Calculated properties

Q: What does HSE06 hybrid DFT give for TbPS₄(101) surface (space group I4₁/acd) (terminated by 3 S, with Tb₂S₂ beneath, from the bulk band edges) (remark: 4f levels left out)?
A: The valence band maximum below the vacuum level is 6.64 eV.

Q: What does r²SCAN+U+rVV10 give for WTlK₂Br₈ (space group P1̄)?
A: The absolute local spin moment on Tl including SOC is 0.19 μB, the absolute local spin moment on W including SOC is 1.31 μB and the total spin moment (SOC included) is 0.97 μB per formula unit.

Task: estimate the PET-OMat-S (machine-learned potential) result for Zn₈S₆SeTe (space group R3m).
Answer: wavenumber of the lowest-lying optical phonon at the Brillouin zone centre (negative if imaginary) 26.95 cm-1, directionally averaged lattice thermal conductivity κL at 300 K 7.994 W/(m·K), 300 K lattice thermal conductivity (LTC) transverse to the c axis 9.146 W/(m·K), κL along the c axis at 300 K 5.690 W/(m·K) and direction-averaged lattice contribution to the thermal conductivity at 300 K with every element isotopically pure 8.289 W/(m·K)

Q: What does DFT (PBEsol) give for Pt₆TaGe (space group P4/mmm) (remark: without LO-TO splitting)?
A: The highest Γ-point phonon frequency is 179 cm-1.